Simulation summary

At the r2SCAN+rVV10 level, a tetragonal AlInP2 (112) [zincblende (110)]/tetragonal AlGaAs2 (112) [zincblende (110)] junction, coincidence cell 2 (remark: not checked against measurements) shows a valence band discontinuity ΔEv (positive if higher in the film) of -0.36 eV and a conduction band discontinuity ΔEc (positive if higher in the film) of 0.07 eV.
According to r2SCAN+rVV10 with HSE06 band edges, a tetragonal MgF2 (110)/cubic KCl (100) junction has a valence band discontinuity ΔEv (positive if higher in the film) of -3.47 eV and a conduction band discontinuity ΔEc (positive if higher in the film) of -0.430 eV.
At the r2SCAN+rVV10 with HSE06 band edges level, F-43m BP(110) on F-43m CdTe(110) shows a valence band discontinuity ΔEv (positive if higher in the film) of 0.132 eV and a conduction band discontinuity ΔEc (positive if higher in the film) of 0.791 eV.
At the r2SCAN+rVV10 with HSE06 band edges level, a cubic InSb (100)/scheelite-type HfGeO4 (001) junction shows a valence band discontinuity ΔEv (positive if higher in the film) of 4.36 eV and a conduction band discontinuity ΔEc (positive if higher in the film) of -1.79 eV.
According to r2SCAN+rVV10 with HSE06 band edges, a cubic ScNiSb (100)/cubic GaSb (100) junction, coincidence cell 2 has a valence band discontinuity ΔEv (positive if higher in the film) of -0.0885 eV and a conduction band discontinuity ΔEc (positive if higher in the film) of -0.343 eV.
According to r2SCAN+rVV10 with HSE06 band edges, I4/mmm K2MgH4(001) on Pmc21 InGaN2(100) [wurtzite (11-20)] has a valence band discontinuity ΔEv (positive if higher in the film) of -2.33 eV and a conduction band discontinuity ΔEc (positive if higher in the film) of 0.68 eV.
At the r2SCAN+rVV10 with HSE06 band edges level, a layered LiNbO2 (0001)/tetragonal Ba2OTe (001) junction shows a valence band discontinuity ΔEv (positive if higher in the film) of 1.14 eV and a conduction band discontinuity ΔEc (positive if higher in the film) of 1.08 eV.
At the r2SCAN+rVV10 with HSE06 band edges level, P6/mmm Li3N(10-10) on P-3m1 BaMg2P2(0001) shows a valence band discontinuity ΔEv (positive if higher in the film) of -0.19 eV and a conduction band discontinuity ΔEc (positive if higher in the film) of 0.06 eV.